{"compound": "Li2Hg2TeSe", "space_group": "C2/m, no. 12", "method": "optPBE-vdW", "unit cell volume [Å³]": 658.3, "number of atoms in the cell": 24, "volume per atom [Å³]": 27.43}
{"compound": "ZnSiO3", "space_group": "C2/m", "method": "DFT-PBEsol", "unit cell volume (20 atoms) [Å³]": 190.0}
{"compound": "Pt3CuAl2", "space_group": "P4/mmm, no. 123", "method": "DFT-HSE06", "unit cell volume [Å³]": 84.02, "number of formula units Z": 1, "volume per atom [Å³]": 14.00}
{"compound": "scheelite hafnium germanate", "method": "PBE0", "unit cell volume [Å³]": 247.4, "number of formula units Z": 4, "volume per atom [Å³]": 10.31}
{"compound": "Cd5HgS6", "space_group": "P3m1, no. 156", "method": "DFT-PBEsol", "unit cell volume [Å³]": 297.3, "number of formula units Z": 1}
{"compound": "LaAgSb2", "space_group": "P4/nmm, no. 129", "method": "DFT-PBE", "unit cell volume (8 atoms) [Å³]": 214.8, "volume per atom [Å³]": 26.86}
{"compound": "Y3AsTe3", "space_group": "I4132, no. 214", "method": "r²SCAN+rVV10", "unit cell volume (56 atoms) [Å³]": 1743}
{"compound": "La6P2Se3S", "space_group": "C2, no. 5", "method": "PET-OMAD-S (machine-learned potential)", "unit cell volume [Å³]": 641.3, "number of formula units Z": 2}
{"compound": "Cd3F2Br2Cl2", "space_group": "Fmmm, no. 69", "method": "optB88-vdW", "unit cell volume (Z = 4) [Å³]": 1053}
{"compound": "NaZr2SbTe2", "space_group": "R-3m, no. 166", "method": "BEEF-vdW", "unit cell volume (hexagonal axes, Z = 3) [Å³]": 499.0}
{"compound": "LiNiF4", "space_group": "Cmm2", "method": "r²SCAN+U", "unit cell volume (36 atoms) [Å³]": 369.7}
{"compound": "RhAuPb4", "space_group": "I422, no. 97", "method": "DFT-PBE", "unit cell volume [Å³]": 297.2, "number of atoms in the cell": 12}
{"compound": "IrSb", "space_group": "F-43m", "method": "r²SCAN+SOC", "unit cell volume (8 atoms) [Å³]": 203.3}
{"compound": "NaLi2Pb3", "space_group": "P6/mmm, no. 191", "method": "DFT-r2SCAN", "unit cell volume [Å³]": 165.8, "number of atoms in the cell": 6}
{"compound": "Na3ZnMnO5", "space_group": "P21", "method": "DFT-r2SCAN", "unit cell volume [Å³]": 276.8, "number of formula units Z": 2, "volume per atom [Å³]": 13.84}
{"compound": "RbZnIn2Br5", "space_group": "I4/mcm, no. 140", "method": "r²SCAN+rVV10", "unit cell volume [Å³]": 1115, "number of formula units Z": 4, "volume per atom [Å³]": 30.96}
{"compound": "Sr3Cu4Ag4", "space_group": "Immm", "method": "DFT-r2SCAN", "unit cell volume (22 atoms) [Å³]": 494.1}
{"compound": "SrYZn4", "space_group": "Immm", "method": "MACE-MPA-0 (machine-learned potential)", "unit cell volume (12 atoms) [Å³]": 272.8}
{"compound": "Cu2HgTiSe2Te2", "space_group": "Fmm2", "method": "DFT-PBEsol", "unit cell volume (Z = 4) [Å³]": 807.5}
{"compound": "KCd4As3", "space_group": "R-3m", "method": "r²SCAN+rVV10", "unit cell volume (hexagonal axes, 24 atoms) [Å³]": 620.2}
{"compound": "MnNi2", "space_group": "C2/m, no. 12", "method": "DFT-r2SCAN", "remark": "not the ground state", "unit cell volume (12 atoms) [Å³]": 138.8, "volume per atom [Å³]": 11.57}
{"compound": "WTeO6", "space_group": "P4/mmm, no. 123", "method": "PET-OMat-S (machine-learned potential)", "unit cell volume [Å³]": 113.3, "number of formula units Z": 1}
{"compound": "PbSnSb2", "space_group": "P-6m2", "method": "MACE-MPA-0 (machine-learned potential)", "unit cell volume [Å³]": 153.0, "number of atoms in the cell": 4}
{"compound": "Si4C3Ge", "space_group": "Amm2, no. 38", "method": "DFT-r2SCAN", "unit cell volume (Z = 2) [Å³]": 201.7}
{"compound": "BaPt2B2", "space_group": "Cmcm, no. 63", "method": "DFT-r2SCAN", "unit cell volume (Z = 4) [Å³]": 395.0}
{"compound": "Pb5S3Se2", "space_group": "C2/m, no. 12", "method": "r²SCAN+rVV10", "unit cell volume [Å³]": 543.2, "number of formula units Z": 2}
{"compound": "AgCuSnS3", "space_group": "Cc, no. 9", "method": "DFT-r2SCAN", "unit cell volume [Å³]": 529.0, "number of formula units Z": 4}
{"compound": "Pd5HgSe", "space_group": "P4/mmm, no. 123", "method": "DFT-r2SCAN", "unit cell volume (7 atoms) [Å³]": 116.0}
{"compound": "Fe3ScO6", "space_group": "Cm, no. 8", "method": "r²SCAN+U", "unit cell volume (Z = 2) [Å³]": 232.2}
{"compound": "rock salt sodium fluoride", "method": "DFT-PBE", "unit cell volume [Å³]": 103.5, "number of atoms in the cell": 8, "volume per atom [Å³]": 12.94}
{"compound": "CdGa2O2", "space_group": "P21/c, no. 14", "method": "DFT-r2SCAN", "unit cell volume (Z = 16) [Å³]": 1282, "volume per atom [Å³]": 16.02}
{"compound": "omega-phase niobium", "method": "GFN1-xTB (tight binding)", "unit cell volume (3 atoms) [Å³]": 59.34}